Calculated properties

| formula | space group | case | theory | remark | workfunction [eV] |
|---|---|---|---|---|---|
| Sc5SiSe4 | - | thin (100)-oriented layer, t_film ≈ 9 Å, surface ∥ parent {310}_cubic | HSE12s | doubtful | 2.96 |
| (001)-oriented AuAl surface | P21/m | terminated by a half-occupied layer of Al, with Au beneath | r2SCAN | - | 4.44 |